crystal	functional	remark	harmonic heat capacity (500 K) [J/(g K)]	harmonic heat capacity (600 K) [J/(g K)]
amorphous SiO2-CaO (molar ratio 59.2:40.8)	r2SCAN+rVV10	a learned potential made the glass	0.914	0.962